Simulation summary

## WRuCu₂O₆ in #2
DFT (r2SCAN) results
net moment: 1.0 μB/formula unit

## Fr2Rb2OBr2 in Pbam
r2SCAN+rVV10 results
net moment: 0.00 μB/formula unit

## CrTl₂F₆ in #164
DFT (LDA) results
remark: other calculations of this phase find no net moment
magnetic moment per formula unit: 2.00 μB

## CuCo in #221
hybrid DFT (HSE06) results
remark: another spin order may be lower
magnetic moment: 2.15 μB per formula unit

## NiPt5 in Cmmm
DFT (r2SCAN) results
total magnetic moment per formula unit: 2.16 μB

## K₃BSe₃ in #176
DFT (r2SCAN) results
total magnetic moment per formula unit: 0.00 μB

## CuLi₂SiO₄ in #121
DFT (r2SCAN) results
magnetic moment: 0.00 μB/formula unit

## anti-CdCl2-type Y₂C
LAK results
magnetic moment: 0.20 μB per formula unit

## NpAg₅S₅ in #12
DFT (r2SCAN) results
magnetic moment: 0.00 μB per formula unit

## SiTe in #36
DFT (r2SCAN) results
magnetic moment: 0.00 μB/formula unit

## NbTaK₂O₆ in #99
DFT (r2SCAN) results
total magnetic moment: 0.00 μB per formula unit

## AuBaGe in #194
DFT (r2SCAN) results
remark: the magnetic order is undecided
total spin moment: 0.15 μB/formula unit

## Pb4FeRuTa2O12 in I4/mmm
DFT (r2SCAN) results
remark: another spin order may be lower
magnetic moment per formula unit: 6.0 μB

## AgAsO₃ in #12
DFT (r2SCAN) results
magnetic moment: 0.00 μB per formula unit

## Ni₈Nb in #139
DFT (PBEsol) results
total spin moment: 0.93 μB/formula unit

## Ga2V2O7 in C2/c
r2SCAN+U results
net magnetic moment per formula unit: 2.00 μB

## Heusler Co₂MnSi
PW91 results
magnetic moment per formula unit: 5.0 μB

## AlCu₄Ti in #65
DFT (r2SCAN) results
total spin moment: 0.00 μB per formula unit

## HgCs in #166
DFT (r2SCAN) results
net magnetic moment: 0.00 μB per formula unit

## TiHfCrO₇ in #13
r2SCAN+rVV10 results
magnetic moment: 0.00 μB per formula unit

## CaSrI₄ in #119
r2SCAN+rVV10 results
magnetic moment: 0.00 μB per formula unit

## AuLiO₂ in #12
DFT (r2SCAN) results
magnetic moment: 0.00 μB/formula unit

## Si₂S₃ in #62
r2SCAN+rVV10 results
magnetic moment per formula unit: 0.00 μB

## Mn₂BiSbO₆ in #62
r2SCAN+U results
magnetic moment: 0.00 μB/formula unit

## RbSrBi in F-43m
DFT (r2SCAN) results
magnetic moment per formula unit: 0.00 μB

## chalcopyrite BeGeAs₂
DFT (r2SCAN) results
total spin moment: 0.00 μB per formula unit

## CoH₃AsO₆ in #4
r2SCAN+rVV10 results
remark: the magnetic order is undecided
magnetic moment per formula unit: 0.00 μB

## Sn₃PtO₅ in #15
r2SCAN+rVV10 results
magnetic moment: 0.00 μB per formula unit

## Ca2VSbO6 in Cmc21
DFT (r2SCAN) results
magnetic moment: 0.00 μB per formula unit

## CrZrHfN₃ in #107
DFT (LDA) results
remark: another spin order may be lower
total spin moment per formula unit: 2.49 μB

## Co₂KRbO₄ in #82
DFT (r2SCAN) results
net magnetic moment per formula unit: 0.00 μB

## HgRa₄ in #87
DFT (r2SCAN) results
magnetic moment: 0.00 μB per formula unit